First-principles data

Calculations on B-type promethium(III) oxide with r2SCAN shifted to the HSE06 gap (remark: 4f levels left out) yield an onset of direct absorption at 1 per μm of 5.50 eV, a calculated onset above band gap of 0.32 eV, an onset of direct absorption at 10 per μm of 5.94 eV, a direct absorption at 589 nm of 0.00 per μm and an efficiency of an ideal solar cell 0.5 μm thick by direct absorption of 0.0 %. With r²SCAN, we obtain for VMnRh4Ga2 (space group P4/mmm) a density of 9.97 g/cm³. Calculations on Ge2Si3C3 (space group P3m1) (applied [11-20]–[1-100] shear of +3%) with r²SCAN yield a mean distance to the nearest neighbour of 1.981 Å, a shortest distance from Si to its first shell of neighbours of 1.892 Å and a longest distance from Si to its first shell of neighbours of 2.333 Å. With r²SCAN, we obtain for Sc6Co2Si (space group Immm) a magnetic moment of 0.00 μB/atom. With r²SCAN, we obtain for Ti2Se3 (space group C2/c) a resistivity times mean free path along worst axis of 93.8 ×10⁻¹⁶ Ω m². With HSE, we obtain for the (010) facet of CsSnFBr2 (space group P21/m) (6.6 Å slab) (remark: doubtful: the cells may differ in a second way, such as a distortion that only some of them made, so their differences needn't come from the stated change) a surface ionization energy of 6.38 eV. Calculations on Ba2Co(SeO3)2Cl2 (space group Pnnm) with HSE yield a sizes of the largest moments within atomic spheres (Co) of 2.63 μB. With r²SCAN, we obtain for Lu2Au2Sn (space group P42/mnm) a volume of 22.0 Å³/atom. Calculations on HfNb (space group P21/m) with r²SCAN yield a quadrupole coupling size (Nb) of 24.3 MHz and a highest NQR line (Nb) of 3.75 MHz. Calculations on La2MnNiSi4 (space group Amm2) with r²SCAN yield a mean Bader charge (La) of 1.44 e, a mean Bader charge (Mn) of 0.37 e, a mean Bader charge (Ni) of -0.44 e and a mean Bader charge (Si) of -0.70 e. With r2SCAN+rVV10, we obtain for CdZnInOF5 (space group Pna21) an electrons' distance to the next band at their edge of 1.10 eV, a holes' least distance to the next band, among the states near their edge of 0.00 eV, a hole mass in the lightest direction of 11.17 mₑ, a distance from the holes' edge to the other spin's of 0.00 eV and a holes' distance to the next band at their edge of 0.01 eV. With r²SCAN, we obtain for Y3ScRu8 (space group R3m) (remark: metallic, and in good metals electrons carry most of the heat) a bulk over shear modulus of 5.80, a longitudinal sound speed of 4.86 km/s, a transverse sound speed of 1.82 km/s, a mean sound speed of 2.07 km/s, a Debye temperature of 238 K and a minimum lattice thermal conductivity of 0.71 W/(m K). With PET-OMat-S (machine-learned potential), we obtain for TaZn7 (space group Fm-3m) a volume of 15.5 Å³/atom. With r2SCAN+rVV10, we obtain for a ZnTe(110)/K2Se3(100) stack a work of separation of 0.55 J/m², a shortest distance across of 2.48 Å and an interface dipole of 0.69 eV. With HSE06 + spin-orbit coupling, we obtain for holes in strontium arsenate (space group R-3m) a Seebeck coefficient at 600 K (doping 1e+18 per cm³) of 811 μV/K, a Seebeck coefficient at 600 K (doping 1e+19 per cm³) of 613 μV/K, a Seebeck coefficient at 600 K (doping 1e+20 per cm³) of 415 μV/K and a Seebeck coefficient at 600 K (doping 1e+21 per cm³) of 222 μV/K. With r²SCAN, we obtain for Mg5TiRh6 (space group Cmmm) a colour CIELAB (L*) of 78, a colour CIELAB (a*) of 0.00, a colour CIELAB (b*) of 1 and a colour CIELAB (C*) of 1. With HSE06+D3, we obtain for C5FeO5 (space group C2/c) (biaxial ε_∥ = +1%, (001) plane) a calculated smallest direct gap of 4.941 eV, an energy relative to the unstrained cell of 0.099 meV/atom and a mean in-plane stress, positive in tension of 0.153 GPa. Calculations on ThPtAs (space group P3m1) with r²SCAN yield a formation energy of -1.37 eV/atom. With r2SCAN shifted to the HSE06 gap, we obtain for ordered CsBa0.25Ca0.75F3 (space group Im-3m) an onset of direct absorption at 10 per μm of 9.78 eV, a direct absorption at 589 nm of 0.00 per μm and an efficiency of an ideal solar cell 0.5 μm thick by direct absorption of 0.0 %. Calculations on an atomically thin sheet of silicon disulfide with r2SCAN+rVV10 yield a calculated widest gap near the Fermi level of 1.780 eV and a calculated gap between filled and empty levels of 1.780 eV. With r²SCAN, we obtain for SrAgIn2 (space group Cmcm) a plasma frequency of 4.00 eV, a rms Fermi velocity of 7.09 ×10⁵ m/s, a resistivity times mean free path of 23.1 ×10⁻¹⁶ Ω m², a lowest plasma frequency of 3.54 eV, a highest plasma frequency of 4.31 eV and a resistivity times mean free path along best axis of 19.2 ×10⁻¹⁶ Ω m². Calculations on a Ta2GaC(0001)/triclinic HfZrO4(001) [baddeleyite (001)] stack with r2SCAN+rVV10 yield a shortest distance across of 1.98 Å and an interface dipole of 1.07 eV. With r²SCAN, we obtain for 33R-silicon carbide (temperature: 600 K) a lattice thermal conductivity of 130 W/(m K), an isotopically pure lattice thermal conductivity of 130 W/(m K), a lattice thermal conductivity in 100 nm grains of 60 W/(m K), a lattice thermal diffusivity of 38 mm²/s, an isochoric heat capacity of 3.33 MJ/(m³ K) and a heat capacity weighted anharmonic linewidth percent of frequency of 0.38. With BLYP, we obtain for FeTe2O5Br (space group P21/c) (remark: it relaxed far from the starting structure) a formation energy of -0.97 eV/atom. With HSE, we obtain for CaPtPb2O6 (space group Cmmm) (under an applied pressure of 7.5 GPa) a lowest optical phonon at the zone centre (negative if imaginary) of 78.29 cm⁻¹. With r²SCAN, we obtain for NiPdGe (space group P4/nmm) a bulk modulus of 177 GPa. Calculations on a Be_Si center in gupeiite (triiron silicide) (1/8 substitution) with r²SCAN (remark: doubtful) yield a net spin moment of the cell of 53.08 μB. Calculations on RhBi2 (space group P21/c) with r²SCAN yield a permittivity at 633 nm (ε1) of 11 and a permittivity at 633 nm (ε2) of 30. With r²SCAN, we obtain for La2IrPdCu (space group P4/nmm) a quadrupole coupling size (Cu) of 8.96 MHz and a highest NQR line (Cu) of 4.48 MHz. Calculations on Sm3Ru (space group Pnma) with r²SCAN yield a nearest neighbours (Sm–Ru) of 2.76 Å. Calculations on a substitutionally disordered alloy of Ni0.733Rh0.267Al (space group Pm-3m) with r²SCAN yield a formation energy of -0.78 eV/atom. With r²SCAN, we obtain for the (102) facet of Nb3O5 (space group Cc) (outermost layer Nb3O5, subsurface Nb3O5, from the bulk band edges) a surface ionization energy of 4.26 eV.